formula & space group & theory & result \\
\hline
NdFe3(BO3)4 & R32 & r2SCAN+U & oxygen 2p occupation number per atom 5.0; normalized first moment of the occupied O 2p projected density of states about the VBM -3.17 eV \\
rhombohedral K$_{3}$Tm$_{3}$ZrS$_{8}$ & R$\bar{3}$m, no. 166 & r2SCAN+rVV10 & potassium 3p occupation number per atom 6.0; normalized first moment of the occupied K 3p projected density of states about the VBM -12.86 eV; thulium 5d occupation number per atom 1.8; zirconium 4d occupation number per atom 2.5; sulfur 3p occupation number per atom 4.9; normalized first moment of the occupied S 3p projected density of states about the VBM -1.71 eV \\
orthorhombic CsCaScF$_{6}$ & Imma, no. 74 & DFT (r2SCAN) & cesium 5p occupation number per atom 6.0; normalized first moment of the occupied Cs 5p projected density of states about the VBM -4.85 eV; scandium 3d occupation number per atom 1.0; normalized first moment of the occupied Sc 3d projected density of states about the VBM -2.24 eV; fluorine 2p occupation number per atom 5.7; normalized first moment of the occupied F 2p projected density of states about the VBM -1.28 eV \\
orthorhombic ThZr$_{2}$Sn & Cmcm, no. 63 & DFT (r2SCAN) & tin 5s occupation number per atom 1.3; mean energy of the filled tin 5s states measured from the Fermi level -7.40 eV; tin 5p occupation number per atom 3.0; mean energy of the filled tin 5p states measured from the Fermi level -2.07 eV \\
Sc5PdGa2 & I4/mcm & DFT (r2SCAN) & scandium 3d occupation number per atom 1.7; mean energy of the filled scandium 3d states measured from the Fermi level -1.41 eV; palladium 4d occupation number per atom 9.3; mean energy of the filled palladium 4d states measured from the Fermi level -3.38 eV; gallium 4s occupation number per atom 1.2; mean energy of the filled gallium 4s states measured from the Fermi level -6.51 eV \\
monoclinic Cr$_{2}$F$_{5}$ (dichromium pentafluoride) & C2/c, no. 15 & r2SCAN+U & chromium 3d occupation number per atom 4.0; normalized first moment of the occupied Cr 3d projected density of states about the VBM -2.72 eV; fluorine 2p occupation number per atom 5.6; normalized first moment of the occupied F 2p projected density of states about the VBM -5.83 eV \\
Zr8C3N3S2 & P-3m1 & DFT (r2SCAN) & zirconium 4d occupation number per atom 2.7; mean energy of the filled zirconium 4d states measured from the Fermi level -3.78 eV; carbon 2p occupation number per atom 3.3; mean energy of the filled carbon 2p states measured from the Fermi level -3.41 eV; nitrogen 2p occupation number per atom 4.1; mean energy of the filled nitrogen 2p states measured from the Fermi level -5.32 eV \\
tetragonal Cu$_{2}$Au$_{2}$Sn & P4/mbm, no. 127 & DFT (r2SCAN) & copper 3d occupation number per atom 9.8; mean energy of the filled copper 3d states measured from the Fermi level -2.53 eV; gold 5d occupation number per atom 9.7; mean energy of the filled gold 5d states measured from the Fermi level -4.97 eV; tin 5s occupation number per atom 1.6; mean energy of the filled tin 5s states measured from the Fermi level -7.20 eV \\
cubic LuNi$_{4}$Sn & F$\bar{4}$3m, no. 216 & DFT (r2SCAN) & lutetium 5d occupation number per atom 2.6; mean energy of the filled lutetium 5d states measured from the Fermi level -3.24 eV; lutetium 4f occupation number per atom 14; mean energy of the filled lutetium 4f states measured from the Fermi level -4.50 eV; nickel 3d occupation number per atom 8.9; mean energy of the filled nickel 3d states measured from the Fermi level -1.91 eV \\
monoclinic Cs$_{2}$Be$_{2}$AsP & Cm, no. 8 & r2SCAN+rVV10 & phosphorus 3p occupation number per atom 4.1; normalized first moment of the occupied P 3p projected density of states about the VBM -1.94 eV \\
orthorhombic Ba$_{2}$HgF$_{6}$ & Immm, no. 71 & DFT (r2SCAN) & barium 5p occupation number per atom 5.9; normalized first moment of the occupied Ba 5p projected density of states about the VBM -8.67 eV; mercury 5d occupation number per atom 10; normalized first moment of the occupied Hg 5d projected density of states about the VBM -3.23 eV; fluorine 2p occupation number per atom 5.8; normalized first moment of the occupied F 2p projected density of states about the VBM -1.33 eV \\
triclinic C$_{4}$H$_{8}$CoO$_{7}$ & P$\bar{1}$, no. 2 & r2SCAN+U+rVV10 & cobalt 3d occupation number per atom 7.2; normalized first moment of the occupied Co 3d projected density of states about the VBM -2.11 eV; hydrogen 1s occupation number per atom 0.4; normalized first moment of the occupied H 1s projected density of states about the VBM -6.93 eV; carbon 2p occupation number per atom 2.4; normalized first moment of the occupied C 2p projected density of states about the VBM -5.48 eV \\
orthorhombic Cs$_{4}$SeF$_{2}$ & Cmcm, no. 63 & r2SCAN+rVV10 & cesium 5p occupation number per atom 5.9; normalized first moment of the occupied Cs 5p projected density of states about the VBM -8.64 eV; selenium 4p occupation number per atom 5.4; normalized first moment of the occupied Se 4p projected density of states about the VBM -0.39 eV; fluorine 2p occupation number per atom 5.8; normalized first moment of the occupied F 2p projected density of states about the VBM -3.69 eV \\
C10H16N8O3 & I41 & r2SCAN+rVV10 & carbon 2p occupation number per atom 2.5; normalized first moment of the occupied C 2p projected density of states about the VBM -5.95 eV; hydrogen 1s occupation number per atom 0.6; normalized first moment of the occupied H 1s projected density of states about the VBM -7.08 eV; oxygen 2p occupation number per atom 4.8; normalized first moment of the occupied O 2p projected density of states about the VBM -4.15 eV \\
orthorhombic La$_{2}$Ir$_{3}$Sb$_{4}$ & Pnma, no. 62 & DFT (r2SCAN) & lanthanum 5d occupation number per atom 2.2; mean energy of the filled lanthanum 5d states measured from the Fermi level -2.71 eV; lanthanum 4f occupation number per atom 0.2; mean energy of the filled lanthanum 4f states measured from the Fermi level -1.78 eV; iridium 5d occupation number per atom 8.2; mean energy of the filled iridium 5d states measured from the Fermi level -2.89 eV \\
tetragonal Ba$_{2}$Pt$_{3}$AuSi$_{4}$ & P$\bar{4}$m2, no. 115 & DFT (r2SCAN) & barium 5p occupation number per atom 6.0; mean energy of the filled barium 5p states measured from the Fermi level -12.91 eV; platinum 5d occupation number per atom 9.0; mean energy of the filled platinum 5d states measured from the Fermi level -3.74 eV; gold 5d occupation number per atom 9.6; mean energy of the filled gold 5d states measured from the Fermi level -5.38 eV \\